Computed values

Calculations on PbTaSe₂ in P6̄m2 with r2SCAN yield a volume of the unit cell (Z = 1) of 93.72 Å³ and a volume per atom of 23.43 Å³.
With r2SCAN, we obtain for ZrTi₄ in I4/m a conventional cell volume of 184.9 Å³ and a number of formula units Z of 2.
With r2SCAN+U+rVV10, we obtain for CuMn₃O₈ in R3̄m a unit cell volume (hexagonal axes) of 372.6 Å³ and a number of atoms in the cell of 36.
Calculations on CdZrN2 in R-3m with PBE yield a unit cell volume (hexagonal axes) of 157.8 Å³ and a number of formula units Z of 3.
Calculations on ScMgAu₂ in P4/mmm with PET-OMat-S (machine-learned potential) yield a volume of the conventional unit cell of 76.16 Å³ and a number of atoms in the cell of 4.
Calculations on Re3Se4Br in P21/c with r2SCAN yield a volume of the conventional unit cell of 842.2 Å³ and a number of formula units Z of 4.
With r2SCAN, we obtain for TiIn in Pmma a cell volume V (Z = 2) of 76.50 Å³.
With PET-OMat-S (machine-learned potential), we obtain for PdSn₄ in Ccce a unit-cell volume of 498.0 Å³ and a number of atoms in the cell of 20.